Calculated properties

With r2SCAN meta-GGA, we obtain for Zn4CuPdLa2 [Amm2] an elastic constant (C44) of 19.2 GPa, an elastic constant (C55) of 22.9 GPa and an elastic constant (C66) of 52.9 GPa.

With r2SCAN meta-GGA, we obtain for Y5GaS5 [C2/m] an elastic constant (C11) of 121 GPa, an elastic constant (C12) of 25.1 GPa, an elastic constant (C13) of 39.3 GPa, an elastic constant (C22) of 177 GPa, an elastic constant (C23) of 24.8 GPa and an elastic constant (C33) of 137 GPa.

With r2SCAN+rVV10, we obtain for La4PTeSe2 [P2/m] an elastic constant (C11) of 117 GPa, an elastic constant (C12) of 37.7 GPa, an elastic constant (C13) of 54.4 GPa, an elastic constant (C22) of 121 GPa, an elastic constant (C23) of 55.8 GPa and an elastic constant (C33) of 102 GPa.

Calculations on Zn2Cd2TeSe3 [C2] with r2SCAN+rVV10 yield an elastic constant (C46) of 0.2 GPa.

With r2SCAN meta-GGA, we obtain for RhMgDy4 [F-43m] an elastic constant (C11) of 90.3 GPa, an elastic constant (C12) of 39.9 GPa and an elastic constant (C44) of 24.6 GPa.

With r2SCAN meta-GGA, we obtain for Ni2AgAl3 [P4/mmm] an elastic constant (C11) of 217 GPa, an elastic constant (C12) of 105 GPa, an elastic constant (C13) of 126 GPa, an elastic constant (C33) of 155 GPa, an elastic constant (C44) of 88.4 GPa and an elastic constant (C66) of 98.8 GPa.

With r2SCAN+rVV10, we obtain for C6H16Cu2N2O12 [P-1] an elastic constant (C44) of 13.1 GPa, an elastic constant (C55) of 24.7 GPa, an elastic constant (C66) of 11.2 GPa, an elastic constant (C14) of 2.6 GPa, an elastic constant (C15) of -12.5 GPa and an elastic constant (C16) of 0.5 GPa.

Calculations on CdBeS2 [Pna21] with r2SCAN meta-GGA yield an elastic constant (C11) of 116 GPa, an elastic constant (C12) of 58.2 GPa, an elastic constant (C13) of 41.7 GPa, an elastic constant (C22) of 127 GPa, an elastic constant (C23) of 51.2 GPa and an elastic constant (C33) of 145 GPa.

Calculations on MoSr3LiO6 [C2/c] with r2SCAN+U yield an elastic constant (C11) of 172 GPa, an elastic constant (C12) of 58.1 GPa, an elastic constant (C13) of 72.5 GPa, an elastic constant (C22) of 185 GPa, an elastic constant (C23) of 78.9 GPa and an elastic constant (C33) of 152 GPa.

With r2SCAN meta-GGA, we obtain for Nb2Se3 [P21/m] an elastic constant (C44) of 52.9 GPa, an elastic constant (C55) of 51.4 GPa, an elastic constant (C66) of 35.4 GPa, an elastic constant (C15) of 15.0 GPa, an elastic constant (C25) of 8.3 GPa and an elastic constant (C35) of 18.6 GPa.

Calculations on CrSr2N3 [P-1] with r2SCAN meta-GGA yield an elastic constant (C24) of 4.1 GPa, an elastic constant (C25) of 4.3 GPa, an elastic constant (C26) of 7.6 GPa, an elastic constant (C34) of 13.5 GPa, an elastic constant (C35) of -4.9 GPa and an elastic constant (C36) of 2.2 GPa.

With r2SCAN meta-GGA, we obtain for NH4MnAs3S6 [R3] an elastic constant (C11) of 56.7 GPa, an elastic constant (C12) of 18.4 GPa, an elastic constant (C13) of 8.9 GPa, an elastic constant (C33) of 26.5 GPa, an elastic constant (C44) of 7.9 GPa and an elastic constant (C14) of 1.8 GPa.

With r2SCAN+rVV10, we obtain for Bi2HfBa [R-3m] an elastic constant (C11) of 83.4 GPa, an elastic constant (C12) of 25.1 GPa, an elastic constant (C13) of 39.2 GPa, an elastic constant (C33) of 84.7 GPa, an elastic constant (C44) of 42.7 GPa and an elastic constant (C14) of 19.9 GPa.

Calculations on γ-AlTi [P4/mmm] with r2SCAN meta-GGA yield an elastic constant (C11) of 207 GPa, an elastic constant (C12) of 62.7 GPa, an elastic constant (C13) of 81.4 GPa, an elastic constant (C33) of 170 GPa, an elastic constant (C44) of 123 GPa and an elastic constant (C66) of 49.2 GPa.

Calculations on CrTaP4 [Cm] with r2SCAN meta-GGA yield an elastic constant (C11) of 327 GPa, an elastic constant (C12) of 34.3 GPa, an elastic constant (C13) of 71.9 GPa, an elastic constant (C22) of 213 GPa, an elastic constant (C23) of 93.7 GPa and an elastic constant (C33) of 282 GPa.

With r2SCAN meta-GGA, we obtain for CuEuOSe [P4/nmm] an elastic constant (C11) of 136 GPa, an elastic constant (C12) of 38.0 GPa, an elastic constant (C13) of 35.3 GPa, an elastic constant (C33) of 73.7 GPa, an elastic constant (C44) of 22.1 GPa and an elastic constant (C66) of 41.8 GPa.